ScHf4N5 (R-3m, rhombohedral), Ca at infinite dilution by DFT-r2SCAN -> dissolution energy of calcium -1.85 eV, enthalpy of dissolution per Ca atom at saturation -0.11 eV, change in supercell volume due to one Ca atom 3.4 Å3